compound & symmetry & functional & conventional cell volume (Z = 2) [Å³] & volume per atom [Å³] \\
\hline
AgScP2S6 & P-31c & r²SCAN+rVV10 & 424.8 & 21.24 \\